Calculated properties

According to r2SCAN, NaBiO3 (Pm-3m, no. 221) has a volume of the unit cell of 70.70 Å³ and a number of atoms in the cell of 5.
According to PBE, TiMo3N4 (P2/m, no. 10) has a volume of the unit cell of 79.82 Å³ and a number of atoms in the cell of 8.
At the LDA level, SnSSe (P63mc, no. 186) shows a volume of the unit cell of 139.1 Å³ and a number of atoms in the cell of 6.
At the r²SCAN+D3(BJ) level, CaHBr (P4/nmm) shows a volume of the unit cell of 115.6 Å³ and a number of formula units Z of 2.
At the PBE level, EuSiF6 (R-3, no. 148) shows a volume of the unit cell (hexagonal axes, 24 atoms) of 409.2 Å³.
At the r2SCAN level, YSc2InN4 (Pmm2, no. 25) shows a volume of the unit cell of 100.8 Å³, a number of atoms in the cell of 8 and a volume per atom of 12.60 Å³.
According to PBEsol, CaPtPdIn (F-43m, no. 216) has a volume of the unit cell (16 atoms) of 295.3 Å³.
According to r2SCAN, PdSnS (P213, no. 198) has a volume of the unit cell of 235.2 Å³ and a number of atoms in the cell of 12.
According to PBE0, Li2MgSc4Ge2Si6O24 (P-1, no. 2) has a volume of the unit cell (Z = 1) of 468.4 Å³.
According to HSE06, PbBi2MgTi2O9 (P1, no. 1) has a volume of the unit cell (15 atoms) of 205.5 Å³ and a volume per atom of 13.70 Å³.
At the r2SCAN level, TiMo4Al3 (I4/mmm, no. 139) shows a volume of the unit cell of 246.3 Å³, a number of formula units Z of 2 and a volume per atom of 15.39 Å³.
At the r²SCAN+U level, KCoO2 (I-42d, no. 122) shows a volume of the unit cell (Z = 4) of 236.3 Å³ and a volume per atom of 14.77 Å³.
According to r2SCAN, Nb3TeS (P21/m, no. 11) has a volume of the unit cell of 202.6 Å³, a number of formula units Z of 2 and a volume per atom of 20.26 Å³.
At the r2SCAN level, CsY(SO4)2 (P-3, no. 147) shows a volume of the unit cell (12 atoms) of 213.8 Å³ and a volume per atom of 17.82 Å³.
At the r2SCAN level, Rb2AgP (Cmcm, no. 63) shows a volume of the unit cell of 500.8 Å³ and a number of formula units Z of 4.
According to MACE-MPA-0 (machine-learned potential), NbNi3Si4 (R3, no. 146) has a volume of the unit cell (hexagonal axes) of 304.0 Å³, a number of formula units Z of 3 and a volume per atom of 12.67 Å³.
At the r2SCAN level, orthorhombic antiperovskite Ba3SiO shows a volume of the unit cell of 618.4 Å³ and a number of atoms in the cell of 20.
At the PBEsol level, Ti2CoN (Cmcm) shows a volume of the unit cell of 179.1 Å³, a number of formula units Z of 4 and a volume per atom of 11.19 Å³.
At the r2SCAN level, skutterudite Co2Ge3S3 shows a volume of the unit cell (hexagonal axes, 96 atoms) of 1536 Å³.
At the r2SCAN level, Y2CH (R-3m) shows a volume of the unit cell (hexagonal axes) of 194.6 Å³, a number of atoms in the cell of 12 and a volume per atom of 16.22 Å³.
According to optB88-vdW, CuIn5Se8 (F-43m, no. 216) has a volume of the unit cell (56 atoms) of 1499 Å³.
At the HSE06 level, Mo3B4 (Immm, no. 71) shows a volume of the unit cell of 132.6 Å³, a number of atoms in the cell of 14 and a volume per atom of 9.469 Å³.
At the r2SCAN level, K2ZrIrO6 (Fm-3m) shows a volume of the unit cell (40 atoms) of 516.4 Å³.
According to r2SCAN, In4GeSe4 (Pa-3, no. 205) has a volume of the unit cell (72 atoms) of 2043 Å³ and a volume per atom of 28.37 Å³.
At the PET-OMat-S (machine-learned potential) level, La2Cu3Pd3Al (P1) shows a volume of the unit cell of 166.3 Å³ and a number of formula units Z of 1.
According to MACE-MPA-0 (machine-learned potential), Ca4Ir2Pt2AlGa (C2, no. 5) has a volume of the unit cell of 423.5 Å³ and a number of atoms in the cell of 20.
At the r²SCAN+rVV10 level, CaMnPH (P4/nmm, no. 129) shows a volume of the unit cell of 124.2 Å³, a number of formula units Z of 2 and a volume per atom of 15.53 Å³.
At the PBE level, VTaC2 (R-3m, no. 166) shows a volume of the unit cell (hexagonal axes, Z = 3) of 122.3 Å³.
At the r²SCAN+rVV10 level, C10H18N2O7Zn (P-1, no. 2) shows a volume of the unit cell (76 atoms) of 660.4 Å³.
At the PET-OMat-S (machine-learned potential) level, Cd4Se3Te (R3m, no. 160) shows a volume of the unit cell (hexagonal axes) of 754.7 Å³ and a number of formula units Z of 3.
At the PET-OMAD-S (machine-learned potential) level, ZrWO4 (I41/amd, no. 141) shows a volume of the unit cell of 246.8 Å³, a number of formula units Z of 4 and a volume per atom of 10.28 Å³.
According to r2SCAN, Cs4CuAg3O4 (Fmm2, no. 42) has a volume of the unit cell (Z = 4) of 1270 Å³.